DFT results

We ran r2SCAN+rVV10 on C2H4O2 [Pna21] and found that its formation energy relative to the convex hull is 109 meV atom⁻¹, its cohesive energy is 4.50 eV per atom and its mass per unit volume is 1.43 g/cc.

We ran r2SCAN+rVV10 on HgNpCl3 [P-1] and found that its formation energy relative to the convex hull is 161 meV atom⁻¹, its cohesive energy is 3.78 eV per atom, its mass per unit volume is 6.06 g/cc and its formation energy per atom including spin-orbit coupling is -1.803 eV per atom.